Simulation summary

[derived from HSE06, and from the Bethe-Salpeter equation (on r2SCAN's bands, from G0W0's gap), with any spin-orbit correction] α-Bi2O3 (P21/c): excitation energy of the lowest optically active exciton, including any spin-orbit correction = 3.14 eV
[derived from HSE06, and from the Bethe-Salpeter equation (on r2SCAN's bands, from G0W0's gap), with any spin-orbit correction] Sr2TaN3 (C2/c): excitation energy of the lowest optically active exciton, including any spin-orbit correction = 3.48 eV